At the r²SCAN+rVV10 level, monoclinic Na$_2$AcPuTe$_4$ [P2/m] shows an energy above the convex hull of 8 meV/atom, a cohesive energy of 3.98 eV atom⁻¹, a density ρ of 6.19 g cm⁻³ and a DFT+SOC formation energy of -1.483 eV atom⁻¹. At the r2SCAN level, tetragonal BaMn$_2$As$_2$ (barium manganese arsenide) [I4/mmm] shows an energy above the convex hull of 0.0 meV/atom, a cohesive energy of 3.84 eV atom⁻¹ and a density ρ of 5.64 g cm⁻³. According to r²SCAN+U, SrFe2(P2O7)2 [P-1] has an energy above the convex hull of 0.0 meV/atom and a density ρ of 3.52 g cm⁻³. At the r²SCAN+U level, MnSO3 [R-3] shows an energy above the convex hull of 89 meV/atom and a density ρ of 3.46 g cm⁻³. In the lab, MnSO3 (phase not stated) shows a density of 4 g/cm³ (298 K). At the r²SCAN+rVV10 level, monoclinic C$_5$H$_6$AgNO$_3$ [P2$_1$/c] shows an energy above the convex hull of 188 meV/atom, a cohesive energy of 4.76 eV atom⁻¹ and a density ρ of 2.69 g cm⁻³. At the r2SCAN level, orthorhombic ordered KLi$_2$Sb$_{0.5}$As$_{0.5}$ [Pmm2] shows an energy above the convex hull of 24 meV/atom, a cohesive energy of 2.38 eV atom⁻¹, a density ρ of 2.47 g cm⁻³ and a DFT+SOC formation energy of -0.701 eV atom⁻¹. At the r²SCAN+U level, monoclinic Bi$_4$Mn$_3$ScO$_{12}$ [C2] shows an energy above the convex hull of 29 meV/atom, a density ρ of 8.04 g cm⁻³ and a DFT+SOC formation energy of -1.828 eV atom⁻¹. At the r²SCAN+rVV10 level, orthorhombic CH$_6$ClNO [Pbcm] shows an energy above the convex hull of 302 meV/atom, a cohesive energy of 3.51 eV atom⁻¹ and a density ρ of 1.43 g cm⁻³.